Calculated properties

LiAgTcCl6 (P-31c, trigonal)
functional: r²SCAN
nearest neighbours (Tc–Cl): 2.37 Å
nearest neighbours (Li–Cl): 2.53 Å
nearest neighbours (Ag–Cl): 2.73 Å

Y6FeI10 (P-1, triclinic)
functional: r2SCAN+rVV10
nearest neighbours (Y–Fe): 2.57 Å
nearest neighbours (Y–I): 3.00 Å

ScFeC2 (Amm2, orthorhombic)
functional: r²SCAN
nearest neighbours (C–C): 1.40 Å
nearest neighbours (Fe–C): 1.91 Å
nearest neighbours (Sc–C): 2.43 Å

Ca6Zn2Al (Immm, orthorhombic)
functional: r²SCAN
nearest neighbours (Zn–Zn): 2.57 Å
nearest neighbours (Ca–Zn): 3.03 Å
nearest neighbours (Zn–Al): 3.21 Å
nearest neighbours (Ca–Al): 3.32 Å

SrSc4Ni5 (P4/mmm, tetragonal)
functional: r²SCAN
nearest neighbours (Sc–Ni): 2.61 Å
nearest neighbours (Sr–Ni): 3.20 Å

Tl2PbPaCl8 (Pmmm)
functional: r2SCAN+rVV10
nearest neighbours (Pa–Cl): 2.73 Å
nearest neighbours (Pb–Cl): 2.98 Å
nearest neighbours (Tl–Cl): 3.10 Å

VTe3 (P2_1/m, monoclinic)
functional: r2SCAN+rVV10
nearest neighbours (Te–Te): 2.73 Å
nearest neighbours (V–Te): 2.78 Å

Ti4P3 (I-43d, cubic)
functional: r²SCAN
nearest neighbours (Ti–P): 2.45 Å